Fe2Pt2PdNi (P4mm, no. 99)
functional: GGA-PBEsol
unit cell volume: 78.86 Å³
number of atoms in the cell: 6
volume per atom: 13.14 Å³

Dy3Pt5Ga6 (Immm)
functional: r²SCAN
unit cell volume: 495.6 Å³
number of atoms in the cell: 28

CaPuO4 (R-3m, no. 166)
functional: r²SCAN
unit cell volume (hexagonal axes, 18 atoms): 226.0 Å³

Ba2P2O5 (P4/mmm, no. 123)
functional: PET-OMat-S (machine-learned potential)
unit cell volume (9 atoms): 129.0 Å³

Sr3LaSi8 (R32)
functional: GGA-PBEsol
unit cell volume (hexagonal axes): 819.5 Å³
number of formula units Z: 3
volume per atom: 22.76 Å³

HfZrMnSi2 (C2/m, no. 12)
functional: HSE06
unit cell volume (Z = 4): 318.6 Å³
volume per atom: 15.93 Å³

Cs2AuCl (P4/mmm, no. 123)
functional: r²SCAN+rVV10
unit cell volume (4 atoms): 142.1 Å³

CdSeO3 (P21/c, no. 14)
functional: r²SCAN
unit cell volume (Z = 8): 631.6 Å³

CaMgRhGe2 (I-4m2, no. 119)
functional: r²SCAN
unit cell volume (10 atoms): 190.0 Å³

ScInPb2 (P4/mmm)
functional: r²SCAN
unit cell volume: 103.2 Å³
number of formula units Z: 1

AlHf2Ti (P4/mmm, no. 123)
functional: GGA-PBEsol
unit cell volume: 75.35 Å³
number of formula units Z: 1

NbMo2 (I4/mmm)
functional: optPBE-vdW
unit cell volume: 99.54 Å³
number of atoms in the cell: 6

ordered Mg0.75Zn0.25O (Cmmm, no. 65)
functional: RPBE
unit cell volume: 161.8 Å³
number of atoms in the cell: 16

AsP3Te6 (Pm, no. 6)
functional: HSE06+D3(BJ)
remark: doubtful: the cells may differ in a second way, such as a distortion that only some of them made, so their differences needn't come from the stated change
unit cell volume (Z = 1): 246.5 Å³

cubic SrHfO3 (Pm-3m)
functional: SevenNet-l3i5 (machine-learned potential)
unit cell volume (5 atoms): 70.99 Å³
volume per atom: 14.20 Å³

C40 TaSi2
functional: GGA-PBEsol
unit cell volume (Z = 3): 128.7 Å³